DFT results

At the r2SCAN+U level, Li4CoMn3O8 in C2/m, no. 12 shows an E_f of -2.03 eV atom⁻¹. According to r²SCAN, La6C2O2N in C2/m, no. 12 has a nearest-neighbour La–N distance of 2.50 angstrom, a nearest-neighbour La–C distance of 2.53 angstrom and a nearest-neighbour La–O distance of 2.63 angstrom. At the DD-RSH-CAM level, the Zr_i defect in lanthanum zirconate in C2/m, no. 12 (remark: further charges may be stable) shows a transition level ε(+/0) measured from the VBM of 6.27 eV, a transition level ε(+/0) measured down from the CBM of 0.93 eV, a transition level ε(0/−) measured from the VBM of 6.74 eV, a transition level ε(0/−) measured down from the CBM of 0.46 eV, a transition level ε(−/3−) measured from the VBM of 6.97 eV and a transition level ε(−/3−) measured down from the CBM of 0.23 eV. At the r²SCAN level, La6Mg5Bi in Cmmm, no. 65 shows an ε_2 at 0.5 eV excluding the intraband (Drude) term of 42, an ε_2 at 0.75 eV excluding the intraband (Drude) term of 35, an ε_2 at 1 eV excluding the intraband (Drude) term of 36, an ε_2 at 1.25 eV excluding the intraband (Drude) term of 37, an ε_2 at 1.5 eV excluding the intraband (Drude) term of 29 and an ε_2 at 2 eV excluding the intraband (Drude) term of 19. At the r²SCAN level, the (20-1) facet of La2AgP2O in C2/m, no. 12 (terminated by La over P) shows an electron work function of 4.21 eV. At the r²SCAN level, LaNiRh4Sn2 in R-3m shows an average volume of lanthanum atoms by Bader partitioning of 21.6 Å^3, an average volume of nickel atoms by Bader partitioning of 11.0 Å^3, an average volume of rhodium atoms by Bader partitioning of 18.9 Å^3 and an average volume of tin atoms by Bader partitioning of 17.2 Å^3. According to r²SCAN, HfVGa in I4/mmm, no. 139 has a K_0 of 131 GPa. At the r²SCAN level, the (021) facet of ScCo6Al5 in Cmmm, no. 65 (terminated by half a plane of Sc over Co) shows a mean tensile surface stress (τ_11 + τ_22)/2 of 1.8 N/m. According to MACE-MPA-0 (machine-learned potential), Ca4Ir2Pt2AlGa in C2, no. 5 has a K_0 of 81 GPa. According to r²SCAN, MnNi14Zn in Amm2, no. 38 has a Mn magnetic moment of 3.53 μ_B and a Zn magnetic moment of -0.03 μ_B. According to HSE06 with spin–orbit coupling, Sn2Se3S in P-1, no. 2 has an intrinsic electron or hole concentration at 600 K of 4.4e+15 per cm³ and an intrinsic electron or hole concentration at 900 K of 2.9e+17 per cm³. At the r2SCAN+rVV10 level, Cs3CeU2Te6 in C2/m, no. 12 shows a nearest-neighbour U–Te distance of 3.20 angstrom, a nearest-neighbour Ce–Te distance of 3.22 angstrom and a nearest-neighbour Cs–Te distance of 3.79 angstrom. At the r2SCAN+rVV10 level, HfPt2Ag in P4/mmm shows an average DOS within approximately ±0.4 eV of the Fermi level of 0.258 states/eV per atom. According to r2SCAN+rVV10, Sn3F8 in P21/c has a percent expansion of the a axis for 1% volume expansion of 0.64, a percentage b-axis strain at 1% volumetric strain of 0.22 and an axial strain ε_c (%) at a volume strain of 1% of 0.11. According to r2SCAN+rVV10, the (20-1) facet of CrNbS5 in P2_1/m, no. 11 (terminated by 2 S (out of NbS2) over Nb (out of NbS2), S, S, S and Cr) has an electron work function of 4.89 eV. At the LDA level, LiCoBr4 in I-4, no. 82 shows an E_f of -0.88 eV atom⁻¹.